DFT results

PBEsol predicts that CuMnV2S7 [C2] has a volume of the conventional unit cell (Z = 2) of 426.9 Å³ and a volume per atom of 19.40 Å³.